Simulation summary

Formula  Space group  Method  Remark  Result
NaAlGe  P4/nmm  PET-MAD-S 1.6 (machine-learned potential)  -  unit cell volume (Z = 2) 125.7 Å³; volume per atom 20.94 Å³
SrCaAu3Ag  C2  PBEsol  -  unit cell volume 558.8 Å³; number of atoms in the cell 24; volume per atom 23.28 Å³
Ag2 O3 Si1  Pmmn, No. 59  r2SCAN  -  volume of the unit cell (12 atoms) 153.8 Å³; volume per atom 12.82 Å³
Pd  -  r2SCAN  -  unit cell volume 59.70 Å³; number of atoms in the cell 4; volume per atom 14.93 Å³
Al1 Cu2 Nb1  Fm$\bar{3}$m, No. 225  PET-OMAD-S (machine-learned potential)  -  unit-cell volume (16 atoms) 220.5 Å³
Ga1 K1 Se2  I$\bar{4}$2d, No. 122  MS-PBEl  -  cell volume 489.4 Å³; number of formula units Z 4
Al7 Ni5 Sc1  Imm2, No. 44  r2SCAN  -  cell volume (26 atoms) 347.6 Å³
BaZnBiF  P4/nmm  PBE  -  unit cell volume 206.2 Å³; number of atoms in the cell 8; volume per atom 25.78 Å³
Ca1 P2 Zr1  I4$_1$/amd, No. 141  r2SCAN  -  unit cell volume (16 atoms) 336.6 Å³
Al4 Ir1 Ni2 Rh1  Pmm2, No. 25  PBEsol  -  cell volume V 100.6 Å³; number of formula units Z 1
Ag1 Mg1 Sn1  F$\bar{4}$3m, No. 216  PET-MAD-S 1.6 (machine-learned potential)  -  unit cell volume (12 atoms) 272.2 Å³; volume per atom 22.68 Å³
Lu1 Te2 Tl1  R$\bar{3}$m, No. 166  r2SCAN  -  unit cell volume (hexagonal axes) 405.7 Å³; number of atoms in the cell 12; volume per atom 33.81 Å³
Cu1 Ru4 V4 Zn3  I4mm, No. 107  PBEsol  -  volume of the conventional unit cell 313.6 Å³; number of formula units Z 2
Ag4 Ge1 Sb3  Pm$\bar{3}$m, No. 221  r2SCAN  -  conventional cell volume (8 atoms) 182.5 Å³
Fe1 Ni3  Pmmm, No. 47  SevenNet-0 (machine-learned potential)  -  cell volume (Z = 1) 43.70 Å³; volume per atom 10.93 Å³
I3 O1 W1  Immm, No. 71  r2SCAN  -  cell volume V 641.2 Å³; number of atoms in the cell 20
Ag  Fm-3m  optB88-vdW  -  unit-cell volume (4 atoms) 70.64 Å³; volume per atom 17.66 Å³
S3 Se1 W2  P2$_1$/m, No. 11  GFN1-xTB (tight binding)  doubtful: it relaxed to a cell whose proportions differ from the given one's by over 8%  unit-cell volume 210.0 Å³; number of formula units Z 2
La6 O1 S1 Te4  C2/m, No. 12  r2SCAN  -  unit cell volume 707.0 Å³; number of formula units Z 2; volume per atom 29.46 Å³
Ag1 Al6  C2/m, No. 12  MACE-MPA-0 (machine-learned potential)  -  unit-cell volume 232.4 Å³; number of formula units Z 2; volume per atom 16.60 Å³
Sr21La6O26  R3m  r2SCAN  -  cell volume V (hexagonal axes, 159 atoms) 2797 Å³
rutile VO2  P42/mnm  SevenNet-0 (machine-learned potential)  doubtful: it relaxed to a cell whose proportions differ from the given one's by over 8%  volume of the unit cell 61.88 Å³; number of atoms in the cell 6
Co1 La1 P1  I4$_1$md, No. 109  HSE06  doubtful: a missing or small moment may come from starting with too little spin, or none  unit-cell volume (Z = 4) 222.5 Å³; volume per atom 18.54 Å³
Hf2Zr3TiIn2  Fmmm  PET-OMat-S (machine-learned potential)  -  unit cell volume (32 atoms) 686.9 Å³
Cu1 Se1 Tl1  P4/nmm, No. 129  r2SCAN+rVV10  -  volume of the conventional unit cell 133.9 Å³; number of atoms in the cell 6
Al4SiC4  Pnma  r2SCAN  -  unit cell volume 401.0 Å³; number of formula units Z 4; volume per atom 11.14 Å³
rock salt RbCl  Fm$\bar{3}$m, No. 225  r2SCAN  -  unit cell volume 286.6 Å³; number of formula units Z 4
Pd3 Sn1  Fm$\bar{3}$m, No. 225  WC  -  volume of the unit cell (Z = 4) 254.1 Å³
Au1 Ga2 La3  P4/mmm, No. 123  HSE06  -  volume of the unit cell (Z = 1) 161.9 Å³
Cl1 Mn1 O3  Cmc2$_1$, No. 36  r2SCAN+D3(BJ)  -  cell volume 336.2 Å³; number of atoms in the cell 20
Cu2 Nb1 O6 Ta1  R3, No. 146  MACE-MPA-0 (machine-learned potential)  -  volume of the conventional unit cell (hexagonal axes) 344.3 Å³; number of formula units Z 3
V3PN  Cmcm  r2SCAN  -  unit cell volume (20 atoms) 219.6 Å³